Computed values

Q: What does r²SCAN give for hydrogen at an interstitial site (Hᵢ) in C2 Nb1 Ta1 (I4₁/amd, no. 141)?
A: The H binding energy (one added atom) is -1.80 eV, the effective volume of one added hydrogen atom is 3.8 Å^3 and the M_tot(host cell + one H atom) − M_tot(host cell) is 0.00 μB.

Q: What does r²SCAN give for hydrogen at an interstitial site (Hᵢ) in AuBe5-type UNi₅?
A: The H binding energy (one added atom) is 0.06 eV, the effective volume of one added hydrogen atom is 2.8 Å^3 and the M_tot(host cell + one H atom) − M_tot(host cell) is -0.13 μB.

Task: estimate the r²SCAN result for hydrogen at an interstitial site (Hᵢ) in Dy1 Mg1 Pd1 (P6̄2m, no. 189) (remark: 4f moments left out).
Answer: H binding energy (one added atom) 0.44 eV, effective volume of one added hydrogen atom 3.0 Å^3 and M_tot(host cell + one H atom) − M_tot(host cell) 0.00 μB